DFT results

According to r²SCAN, Ge2PoO6 in P-31m, No. 162 has an electron density of states mass of 1.1 m_e, an effective density of conduction states at 300 K of 3e+19 per cm³, a distance to the next conduction band of 0.09 eV, a hole mass of 0.63 m_e, a hole density of states mass of 0.98 m_e and an effective density of valence states at 300 K of 2.4e+19 per cm³.

According to r²SCAN, RhAsS in Pmn2_1, No. 31 has a mean Bader charge (Rh) of 0.20 e, a mean Bader charge (As) of 0.35 e and a mean Bader charge (S) of -0.54 e.